Computed values

We ran HSE06 on Li2Zn2W2O9 (space group P-3c1) and found that its unit cell volume is 325.8 Å³, its number of atoms in the cell is 30 and its volume per atom is 10.86 Å³.
When KNaTeBr6 (space group P312, #149) is calculated with PBEsol, the unit cell volume (9 atoms) is 324.5 Å³ and the volume per atom is 36.05 Å³.
We ran HISS on TaNbAu3 (space group Cmcm, #63) and found that its unit cell volume (20 atoms) is 345.6 Å³.
We ran GAM on Sr2WO5 (space group C2/c, #15) (remark: doubtful) and found that its unit cell volume (Z = 4) is 494.8 Å³.
We ran PBEsol on CsK2MnO4 (space group I-42m) and found that its volume of the unit cell is 308.2 Å³, its number of formula units Z is 2 and its volume per atom is 19.26 Å³.
We ran r²SCAN on cubic Laves phase LaAl2 (space group Fd-3m) and found that its cell volume V (Z = 8) is 538.1 Å³.
We ran PET-MAD-S 1.6 (machine-learned potential) on Au2HgGeTe4 (space group I-42m, #121) and found that its volume of the conventional unit cell is 507.0 Å³ and its number of atoms in the cell is 16.
We ran r²SCAN+SOC on TaNb2Al9 (space group Fmmm) and found that its volume of the conventional unit cell (Z = 4) is 754.3 Å³.
We ran LDA on CdTe (space group P42/mnm, #136) and found that its conventional cell volume is 277.6 Å³ and its number of atoms in the cell is 8.
When LiAlSe2 (space group Aem2, #39) is calculated with SCAN, the cell volume is 741.4 Å³ and the number of formula units Z is 8.
We ran LDA on Zr3In (space group Pm-3n) and found that its unit-cell volume (Z = 2) is 167.3 Å³ and its volume per atom is 20.91 Å³.
When Sc3B2NS (space group R3m, #160) is calculated with r²SCAN, the unit cell volume (hexagonal axes) is 261.4 Å³ and the number of atoms in the cell is 21.
We ran vdW-DF2 on TiV2TaSi4 (space group Pmm2, #25) and found that its unit-cell volume is 122.3 Å³ and its number of atoms in the cell is 8.
When Co2TiSnO6 (space group R3) is calculated with MACE-MPA-0 (machine-learned potential), the unit-cell volume (hexagonal axes, Z = 3) is 337.8 Å³ and the volume per atom is 11.26 Å³.
We ran PBE on Ge2SnSiO8 (space group P1, #1) and found that its volume of the unit cell is 223.6 Å³ and its number of atoms in the cell is 12.
When KTaO3 (space group P4mm, #99) is calculated with MACE-MPA-0 (machine-learned potential), the conventional cell volume is 65.55 Å³, the number of atoms in the cell is 5 and the volume per atom is 13.11 Å³.